First-principles data

Al1 C2 Nb3 (P6_3/mmc) / r2SCAN meta-GGA / D_calc: 6.79 g/cm^3 / cohesive energy per atom: 6.99 eV/atom / DOS(E_F): 0.238 per eV per atom
orthorhombic CuGeO3 / r2SCAN+U / D_calc: 5.07 g/cm^3 / energy above the lowest-energy combination of other phases: 19 meV/atom; vs observed: density 5.11 g/cm³